Computed values

1. VF3Cl [Pm-3m]: r2SCAN lattice parameter a 3.949 Å, density 3.866 g/cm^3, average nearest-neighbour interatomic distance 2.138 Å
2. LaMnSe3 [P21/c]: r2SCAN+rVV10 hole eff. mass (2° from c) 0.31 m_0, b-axis hole mass mh,b 1.0 m_0, hole effective mass at 2° from the normal to the bc plane 2.4 m_0
3. CuSnF6 [P-1]: r2SCAN F rms displacement from equilibrium along a, ⟨u_a²⟩^(1/2), at 298 K 0.125 Å, square root of the b-axis mean-square displacement of F at 298 K 0.127 Å, root-mean-square displacement of fluorine along the c axis at 298 K 0.124 Å
4. LiZnPS4 (lithium zinc thiophosphate) [I-4]: r2SCAN energy separation ΔE to the next valence band 0.47 eV